Simulation summary

[DFT-r2SCAN] Ta₅P₄ (space group I4/m): average Bader charge of Ta = 1.04 e, average Bader charge of P = -1.31 e
[r²SCAN+rVV10] SnScBa (space group P4/nmm), (100) surface, 9.9 Å film: vacuum work function = 3.00 eV
[DFT-HSE06] MnMgBi₂S₄Br₂ (space group C2/m): theoretical VBM–CBM gap = 2.49 eV
[DFT-r2SCAN] Ru2RhNi2Co5 (space group R-3m): DOS within ~0.2 eV of E_F = 0.862 states/eV per atom, near-E_F spin polarization = -74.70 %, maximum local spin moment = 2.193 μ_B